Simulation summary

| Crystal | Symmetry | Theory | Calculated band gap [eV] |
|---|---|---|---|
| Ti3Ga7 | #12 | PBEsol | 0.0 |
| ThCuPO | #129 | HSE06 | 0.0 |